Calculated properties

compound & symmetry & theory & unsigned error in the DFT E_form relative to RPA [eV per atom] \\
\hline
hexagonal Rh₆HfGe₃P & P6̄m2, No. 187 & derived from VASP (r²SCAN) and from the RPA on formation and cohesion (on r²SCAN's orbitals) & 0.042 \\